{"formula": "Mn₃Ru₂Si₃", "sg": "P6₃/mcm", "xc": "DFT-r2SCAN", "unit-cell volume (Z = 2) [Å³]": 217.9}
{"formula": "half-Heusler LiCdP", "sg": "F-43m", "xc": "r2SCAN+rVV10", "unit cell volume (Z = 4) [Å³]": 224.3}
{"formula": "Ni3AuBi8", "sg": "R-3", "xc": "DFT-r2SCAN", "cell volume V (hexagonal axes, 36 atoms) [Å³]": 880.6}
{"formula": "Na₂CdSnS₄", "sg": "C2", "xc": "DFT-HSE06", "unit-cell volume (Z = 2) [Å³]": 433.0, "volume per atom [Å³]": 27.06}
{"formula": "2H-WSe2", "sg": "P63/mmc", "xc": "DFT (LDA)", "cell volume (6 atoms) [Å³]": 117.6}
{"formula": "Pb2MnSn2O8", "sg": "P21/m", "xc": "PBE+U", "volume of the conventional unit cell (Z = 2) [Å³]": 405.9}
{"formula": "C₉H₆FNO₃Te", "sg": "P1̄", "xc": "r2SCAN+D3(BJ)", "cell volume (Z = 2) [Å³]": 454.0}
{"formula": "Ca₃AgBi₃", "sg": "C2/m", "xc": "r2SCAN+rVV10", "unit-cell volume (28 atoms) [Å³]": 828.5}
{"formula": "SiP", "sg": "Pnnm", "xc": "PET-MAD-S 1.6 (machine-learned potential)", "unit-cell volume [Å³]": 165.6, "number of atoms in the cell": 8, "volume per atom [Å³]": 20.70}
{"formula": "MgThI₆", "sg": "P3̄1m", "xc": "HSE06+D3(BJ)", "unit-cell volume (Z = 1) [Å³]": 318.8}
{"formula": "ZrTa₂WC₄", "sg": "Cmmm", "xc": "DFT-PBE", "unit cell volume [Å³]": 181.9, "number of atoms in the cell": 16}
{"formula": "CsTa₃O₆(SeO₃)₂", "sg": "P3̄m1", "xc": "DFT-PBE", "cell volume [Å³]": 297.9, "number of formula units Z": 1, "volume per atom [Å³]": 16.55}
{"formula": "KNbO3", "sg": "R-3", "xc": "DFT-PBE", "unit cell volume (hexagonal axes) [Å³]": 469.6, "number of formula units Z": 6}
{"formula": "WGaAl₂", "sg": "I4/mmm", "xc": "DFT-r2SCAN", "cell volume [Å³]": 119.2, "number of atoms in the cell": 8}
{"formula": "NaScRuH₆", "sg": "F4̄3m", "xc": "DFT-PBEsol", "cell volume [Å³]": 298.3, "number of formula units Z": 4, "volume per atom [Å³]": 8.287}
{"formula": "Cu₂Al₃", "sg": "P3̄m1", "xc": "MACE-MPA-0 (machine-learned potential)", "unit-cell volume (5 atoms) [Å³]": 74.17}